Calculated properties

| compound | space group | theory | remark | ΔHf [eV atom⁻¹] | measured |
|---|---|---|---|---|---|
| Mo3S4Se2 | #156 | r2SCAN-L | doubtful: it includes the strain energy of another functional's geometry | -0.9 | - |
| SrO2 (strontium oxide) | #205 | TPSS | doubtful: it includes the strain energy of another functional's geometry | -1.9 | SrO2 (I4/mmm): formation enthalpy -153.6 kcal/mol (298 K) |